{"formula": "trigonal Au₂Al₃(011̄2) surface", "sg": "P3̄m1", "xc": "r2SCAN+rVV10", "work function Φ [eV]": 4.71}
{"formula": "monoclinic ordered Zr₀.₅Ti₀.₅O₂", "sg": "P2/c", "case": "at 300 K", "xc": "DFT (r2SCAN)", "median free path ℓ of the phonons that carry heat [nm]": 14, "thermal-conductivity-weighted median phonon group velocity [km/s]": 3.8, "median τph (heat carriers) [ps]": 3.4}